Calculated properties

FrLiMgPo2 (I-4m2)
functional: r2SCAN+rVV10
calculated least direct gap: 1.96 eV
calculated band gap with spin-orbit coupling: 1.26 eV
calculated least direct gap with spin-orbit coupling: 1.26 eV

CuAuSeS3 (P2_1/m)
functional: DFT-HSE06
calculated least direct gap: 1.55 eV
calculated band gap with spin-orbit coupling: 1.09 eV
calculated least direct gap with spin-orbit coupling: 1.59 eV

KNaCmF6 (P-3)
functional: DFT-HSE06
calculated least direct gap: 2.20 eV
calculated band gap with spin-orbit coupling: 2.09 eV

alpha-Y2TiO5
functional: DFT-HSE06
calculated least direct gap: 5.33 eV